Computed values

1. BrO$_2$SbZn in P2$_1$/m: r2SCAN+rVV10 hole effective mass at 9 degrees from the crystallographic a direction 0.68 m_0, m$_h$* (∥ b) 1.4 m_0, hole effective mass at 9° from the c* axis 3.3 m_0
2. Ag$_4$GaIn in Cmcm, ε$_{biax}$ = -1.5% in the (100) plane: HSE12s computed energy band gap 0.00 eV
3. C$_{15}$H$_{12}$ClN$_5$O in P2$_1$: r2SCAN+rVV10 main component V$_{zz}$ of the EFG tensor at O -14.8 ×10²¹ V/m², η of the EFG at O 0.28, absolute value of the nuclear quadrupole coupling constant of oxygen 9.16 MHz, frequency of the uppermost O NQR line 2.71 MHz, main component V$_{zz}$ of the EFG tensor at Cl 34.8 ×10²¹ V/m², η of the EFG at Cl 0.14
4. Ca$_2$Pt$_4$Sn$_3$Zn in C222, substitutional Cd on the Sn site (Cd$_{\mathrm{Sn}}$) (4-fold site), sublattice concentration 1/9: PBEsol (remark: doubtful: the cells may differ in a second way, such as a distortion that only some of them made, so their differences needn't come from the stated change) relative change in volume per atom -1.162 %